First-principles data

Compound; Space group; System; Theory; Remark; Result
rhombohedral Nb-Au compound Nb6Au7; R-3m; -; r2SCAN+rVV10; -; average volume per atom 17.7 Å³ per atom
monoclinic lithium cerium protactinium selenide Li2CePaSe4; P2/m; -; r2SCAN; -; "saturation magnetic polarisation J_s 0.18 T; spin polarization at the Fermi level 89 %"
tetragonal Li-Pt compound Li4Pt; I4/m; -; r2SCAN; -; maximum ρλ over the transport axes 18.0 ×10⁻¹⁶ Ω m²
orthorhombic zirconium titanium nickel arsenide ZrTi2Ni3As; Cmmm; -; r2SCAN; -; "density ρ 7.12 g/cc; signed distance to the hull of all other phases (positive above) 202 meV per atom; cohesive energy 5.09 eV per atom; DOS at the Fermi level 0.78 per eV per atom"
tetragonal rubidium lithium copper selenide RbLi2CuSe2; I4mm; -; PBEsol; -; "hole conductivity effective mass (directional harmonic mean) 0.949 m_0; elastic stiffness c11 43.29 GPa; elastic stiffness c12 10.59 GPa; elastic stiffness c13 21.56 GPa; elastic stiffness c33 57.72 GPa"
triclinic C22H22CuN8O4; P-1; -; r2SCAN+rVV10; -; "m*_DOS (electrons) 14 m_0; effective density of states for electrons at T = 300 K 1.4e+21 per cm³; ΔE to next CB (same spin) 0.68 eV; ΔE from CBM to opposite-spin CBM 0.67 eV; hole DOS effective mass 12 m_0; effective density of states for holes at T = 300 K 1e+21 per cm³"
ScAg5As; P4/mmm; on the lattice of ScPd5As; r2SCAN+rVV10; -; density of states within about 0.2 eV of the Fermi energy 0.476 states/eV per atom
orthorhombic cobalt ruthenium aluminum silicide CoRuAlSi; Pmmm; -; r2SCAN; -; "logarithmic volume derivative of the magnetic moment 4.95; bulk modulus under hydrostatic loading 235 GPa"
tetragonal Mg-Ag-Ga compound Mg2AgGa5; I4/mmm; -; r2SCAN; -; "electric field gradient V_zz at Mg -1.01 ×10²¹ V/m²; asymmetry parameter of the electric field gradient at Mg 0.00; absolute value of the nuclear quadrupole coupling constant of magnesium 4.87 MHz; frequency of the uppermost Mg NQR line 1.46 MHz; electric field gradient V_zz at Ag -1.82 ×10²¹ V/m²; asymmetry parameter of the electric field gradient at Ag 0.00"
HfBi; Cmcm; -; r2SCAN; -; "mean Bader basin volume V_Bader of Hf 18.3 Å3; mean Bader basin volume V_Bader of Bi 31.0 Å3"
Ba3AsCl3; Pm-3m; -; r2SCAN+rVV10; -; average volume per atom 37.8 Å³ per atom
quadruple perovskite SrCu3Sn4O12; -; (211) facet; r2SCAN; may be polar; surface energy 1.64 J/m^2